At the PET-OMat-S (machine-learned potential) level, W3Ta2NbPt6 (space group C2/m) shows a volume of the unit cell (Z = 2) of 383.7 Å³.